crystal, symmetry, theory, volume of the unit cell [Å³], number of atoms in the cell, volume per atom [Å³]
Al₂GaScN₄, P3m1, PET-OMat-S (machine-learned potential), 95.08, 8, 11.88